Computed values

[PBEsol] BaPbHf2O6 (barium lead hafnium oxide) (space group No. 123): volume of the unit cell (Z = 1) = 140.6 Å³
[PBEsol] Hf3Si5C4Ge4 (space group No. 6): volume of the unit cell (16 atoms) = 234.7 Å³
[PBEsol] Zr3TiFe4H4 (zirconium titanium iron hydride) (space group No. 42): volume of the unit cell (48 atoms) = 512.7 Å³, volume per atom = 10.68 Å³
[r2SCAN] MnRh6B3 (manganese rhodium boride) (space group No. 186): volume of the unit cell = 234.0 Å³, number of formula units Z = 2
[r2SCAN+SOC] Ag2ZnSnS4 (space group I-4): volume of the unit cell = 367.4 Å³, number of formula units Z = 2
[r2SCAN] Lu2Si2S7 (space group No. 12): volume of the unit cell (22 atoms) = 520.1 Å³
[r2SCAN+U+rVV10] CsTlFeBr4 (cesium thallium iron bromide) (space group No. 11): volume of the unit cell = 482.3 Å³, number of formula units Z = 2, volume per atom = 34.45 Å³
[PBEsol] ZrSiC2 (space group P63mc): volume of the unit cell (8 atoms) = 105.1 Å³
[PBEsol] Au3Sn2Ge2 (gold tin germanide) (space group No. 12) (remark: doubtful: it relaxed to a cell whose proportions differ from the given one's by over 8%): volume of the unit cell = 294.9 Å³, number of atoms in the cell = 14
[PBE] niobia (space group No. 59): volume of the unit cell (14 atoms) = 200.3 Å³, volume per atom = 14.30 Å³
[BLYP] 1T-TiTe2 (space group P-3m1) (remark: it relaxed far from the starting structure): volume of the unit cell = 173.6 Å³, number of formula units Z = 1
[MACE-MPA-0 (machine-learned potential)] yttrium monoaluminate (space group No. 156): volume of the unit cell = 65.43 Å³, number of formula units Z = 1
[r2SCAN] Nd7Sc8ThO24 (space group Pm): volume of the unit cell (40 atoms) = 521.2 Å³
[r2SCAN+rVV10] Pb2MgMoO6 (lead magnesium molybdenum oxide) (space group No. 87): volume of the unit cell (Z = 2) = 248.9 Å³, volume per atom = 12.44 Å³
[PBEsol] WMoN2 (tungsten molybdenum nitride) (space group No. 25): volume of the unit cell (4 atoms) = 39.92 Å³
[PET-OMat-S (machine-learned potential)] Te2SeSO8 (space group No. 8): volume of the unit cell (24 atoms) = 391.8 Å³, volume per atom = 16.32 Å³